When KMgSb (P4/nmm) is calculated with r2SCAN+rVV10, the Cv(50 K) is 29.4 J/(mol K), the Cv(100 K) is 53.7 J/(mol K), the Cv(200 K) is 68.1 J/(mol K), the Cv(298 K) is 71.7 J/(mol K), the Cv(600 K) is 74.1 J/(mol K) and the Cv(1000 K) is 74.4 J/(mol K).
When Mg1 S8 V4 (F-43m, cubic) is calculated with r2SCAN, the Cv(50 K) is 39 J/(mol K), the Cv(100 K) is 134 J/(mol K), the Cv(200 K) is 244 J/(mol K), the Cv(298 K) is 283 J/(mol K), the Cv(600 K) is 313 J/(mol K) and the Cv(1000 K) is 320 J/(mol K).